Computed values

At the optB88-vdW level, cubic hafnium(III) nitride (F-43m) shows a unit cell volume of 117.8 Å³ and a number of formula units Z of 4.
At the hybrid DFT (HSE06) level, triclinic Y16SiC7S8 (P-1) shows a unit cell volume of 623.0 Å³ and a number of formula units Z of 1.
According to DFT (r2SCAN), orthorhombic Zr3SiC (Cmcm) has a unit cell volume (20 atoms) of 345.2 Å³ and a volume per atom of 17.26 Å³.
According to DFT (r2SCAN), orthorhombic AlCuCsF6 (Pnma) has a unit cell volume of 508.0 Å³ and a number of atoms in the cell of 36.
According to SevenNet-l3i5 (machine-learned potential), trigonal Pd2ZrO6 (P-31m) has a unit cell volume (9 atoms) of 106.7 Å³.
At the DFT (PBE) level, cubic IrRu3 (Pm-3m) shows a unit cell volume of 56.10 Å³ and a number of atoms in the cell of 4.
According to DFT (r2SCAN), epsilon-NbN (P63/mmc) has a unit cell volume of 86.96 Å³, a number of formula units Z of 4 and a volume per atom of 10.87 Å³.
At the hybrid DFT (HSE06) level, NaCaTiBiO6 (F-43m) shows a unit cell volume of 500.1 Å³ and a number of atoms in the cell of 40.
According to DFT (PBEsol), monoclinic Si4CSn2Ge (Cm) has a unit cell volume of 327.2 Å³, a number of atoms in the cell of 16 and a volume per atom of 20.45 Å³.
At the hybrid DFT (HSE06) level, hexagonal AlMo4TiC2 (P-6m2) shows a unit cell volume (Z = 1) of 106.4 Å³ and a volume per atom of 13.29 Å³.
At the HISS level, tetragonal Pd2Co2GeSi (P4mm) (remark: doubtful) shows a unit cell volume of 88.70 Å³, a number of atoms in the cell of 6 and a volume per atom of 14.78 Å³.
According to DFT (LDA), monoclinic LiO8 (C2/m) has a unit cell volume of 165.7 Å³, a number of formula units Z of 2 and a volume per atom of 9.207 Å³.
At the PET-OMAD-S (machine-learned potential) level, rhombohedral MgLiP (R-3m) shows a unit cell volume (hexagonal axes, Z = 6) of 322.7 Å³.
According to DFT (PBEsol), hexagonal OsTaP (P-62m) has a unit cell volume (9 atoms) of 127.4 Å³.
According to DFT (PBEsol), rhombohedral Ni3IrV3Si5 (R3m) has a unit cell volume (hexagonal axes, Z = 3) of 497.1 Å³.
According to r²SCAN+rVV10, monoclinic Ni4CuO5 (C2/m) has a unit cell volume of 362.0 Å³, a number of formula units Z of 4 and a volume per atom of 9.050 Å³.